Task: estimate the PET-OMat-S (machine-learned potential) result for MgPt2Zn3 (space group P6/mmm).
Answer: unit cell volume 100.1 Å³ and number of formula units Z 1

Task: estimate the r2SCAN result for the yttrium copper antimonide Y12Cu5Sb (space group Immm).
Answer: unit cell volume (36 atoms) 934.9 Å³ and volume per atom 25.97 Å³

Q: What does SevenNet-l3i5 (machine-learned potential) give for the hafnium cobalt nickel silicide Hf2CoNi3Si4 (space group C222)?
A: The unit cell volume (20 atoms) is 271.7 Å³ and the volume per atom is 13.59 Å³.

Q: What does vdW-DF-C09 give for SrCu2 intermetallic (space group I41/amd)?
A: The unit cell volume (Z = 4) is 255.9 Å³.

Task: estimate the MACE-MPA-0 (machine-learned potential) result for CoAgCu intermetallic (space group P3m1) (remark: not the ground state).
Answer: unit cell volume 41.50 Å³ and number of atoms in the cell 3

Q: What does PBEsol give for Ti3MoN2 (space group Imm2)?
A: The unit cell volume (12 atoms) is 146.3 Å³.

Q: What does r2SCAN give for Ag2La3In (space group P4/mmm)?
A: The unit cell volume is 173.1 Å³, the number of formula units Z is 1 and the volume per atom is 28.85 Å³.

Q: What does r2SCAN+SOC give for KSr4 intermetallic (space group R-3m)?
A: The unit cell volume (hexagonal axes, 15 atoms) is 884.7 Å³.

Task: estimate the r2SCAN result for C40 TaSi2 (space group P6222).
Answer: unit cell volume 129.7 Å³ and number of formula units Z 3

Q: What does PBEsol give for Ge2Pd3Ru3Si (space group P-6)?
A: The unit cell volume is 128.9 Å³, the number of formula units Z is 1 and the volume per atom is 14.33 Å³.

Task: estimate the r2SCAN result for Cu5Ir intermetallic (space group P4/mmm).
Answer: unit cell volume (Z = 1) 72.46 Å³ and volume per atom 12.08 Å³

Task: estimate the PBEsol result for the rubidium tin telluride RbSnTe2 (space group I4/mcm).
Answer: unit cell volume 562.7 Å³ and number of atoms in the cell 16

Q: What does rVV10 give for filled skutterudite Fe4LaSb12?
A: The unit cell volume (Z = 2) is 803.4 Å³.

Task: estimate the r2SCAN+rVV10 result for the lithium strontium copper iodide LiSrCuI4 (space group Pnma).
Answer: unit cell volume 1021 Å³, number of atoms in the cell 28 and volume per atom 36.47 Å³

Q: What does r2SCAN+rVV10 give for PtS7Sn3Te (space group R3m)?
A: The unit cell volume (hexagonal axes) is 861.0 Å³ and the number of formula units Z is 3.

Q: What does r2SCAN give for CCuNTe (space group R3m)?
A: The unit cell volume (hexagonal axes) is 279.2 Å³ and the number of formula units Z is 3.

Q: What does r2SCAN give for Li2La2Pr4Ga (space group I4mm)?
A: The unit cell volume (Z = 2) is 571.3 Å³.

Q: What does r2SCAN+rVV10 give for the gadolinium gold telluride GdAuTe2 (space group P-421m)?
A: The unit cell volume (Z = 2) is 229.9 Å³.

Task: estimate the SCAN result for AuAgCd2 intermetallic (space group Fm-3m).
Answer: unit cell volume 294.6 Å³, number of atoms in the cell 16 and volume per atom 18.41 Å³

Task: estimate the r2SCAN+D3 result for CsCl-type TmZn.
Answer: unit cell volume (Z = 1) 41.64 Å³

Q: What does r2SCAN give for Zr6Cu5Zn intermetallic (space group Immm)?
A: The unit cell volume (24 atoms) is 421.4 Å³.

Q: What does r2SCAN+D3(BJ) give for AsH (space group Ama2)?
A: The unit cell volume (8 atoms) is 133.7 Å³ and the volume per atom is 16.71 Å³.

Q: What does r2SCAN give for the lanthanum hafnium nitride La4HfN5 (space group I4)?
A: The unit cell volume is 342.8 Å³ and the number of atoms in the cell is 20.

Task: estimate the r2SCAN+D4 result for the beryllium chloride BeCl2 (space group P-3m1).
Answer: unit cell volume (3 atoms) 52.54 Å³ and volume per atom 17.51 Å³